* AuYOTe (P4/nmm): r2SCAN meta-GGA CBM effective mass 0.58 m_e
* Cs2NbCl4F2 (C2/m): r2SCAN+rVV10 CBM effective mass 24.00 m_e
* La3Cu3Sb4 (I-43d): r2SCAN meta-GGA CBM effective mass 0.28 m_e
* ZrAl2SrO6 (R32): mBJ CBM effective mass 1.54 m_e
* Sn3Ca2O8 (C2/m): r2SCAN, without spin-orbit coupling, over all directions CBM effective mass 0.38 m_e
* HgZn2Te3 (P3m1): GGA-PBEsol CBM effective mass 0.03 m_e
* Cr3InMg2S8 (R-3m): r2SCAN meta-GGA CBM effective mass 1.20 m_e
* wolframite-type WMgO4 (P2/c): BLYP CBM effective mass 2.23 m_e
* BeCuF5 (C2/c): r2SCAN meta-GGA CBM effective mass 7.60 m_e
* ScInN2 (R3m): DFT-LDA CBM effective mass 0.19 m_e
* C17H15NO4 (P1), -2% biaxial strain in the (001) plane: rVV10 (remark: doubtful) CBM effective mass 5.26 m_e
* BeZnS2 (Pmc21): r2SCAN meta-GGA CBM effective mass 0.43 m_e
* GaYN2 (P2/m): r2SCAN+D3(BJ)-ATM CBM effective mass 0.16 m_e
* CdVI4 (C2/m): r2SCAN+U+rVV10 CBM effective mass 0.65 m_e
* ZnSrNa2Sb2 (Pmc21): r2SCAN+rVV10 CBM effective mass 0.12 m_e
* BaGaF5 (C2/c): r2SCAN meta-GGA CBM effective mass 0.58 m_e
* Mn2RbCs2Br7 (I4/mmm): r2SCAN+U+rVV10 CBM effective mass 0.43 m_e
* α-MoCuO4: r2SCAN meta-GGA CBM effective mass 11.00 m_e
* C10H9ClN2O4 (Pc): r2SCAN+rVV10 CBM effective mass 12.00 m_e
* LiAgAl2Te2Se2 (C2): GGA-PBEsol CBM effective mass 0.17 m_e
* Al7As3Sb4 (R3), on the lattice of Ga7As3Sb4: r2SCAN meta-GGA CBM effective mass 0.33 m_e
* NaK2SbO4 (I-4): GGA-PBEsol CBM effective mass 0.48 m_e
* Mo2PbCaO8 (I-4): vdW-DF-C09 CBM effective mass 1.94 m_e
* GaBiS3 (P21/m): GGA-PBEsol CBM effective mass 0.37 m_e
* C15H18N2 (P-1): r2SCAN+rVV10 CBM effective mass 3.90 m_e
* InLaSrO4 (Pca21): r2SCAN meta-GGA CBM effective mass 0.45 m_e
* Ca2CdI6 (C2/m): LDA (VWN) CBM effective mass 0.37 m_e
* SrMnF5 (C2/c): r2SCAN+U CBM effective mass 8.50 m_e
* C4H2Cl2N4O2 (C2/c): r2SCAN+rVV10 CBM effective mass 8.20 m_e
* Hg2MgTe3 (Imm2): mBJ CBM effective mass 0.10 m_e
* BaLi4B2N4 (P-1): r2SCAN meta-GGA CBM effective mass 1.20 m_e
* Sn2H2Cl4 (P21/c): r2SCAN+rVV10 (remark: doubtful) CBM effective mass 1.55 m_e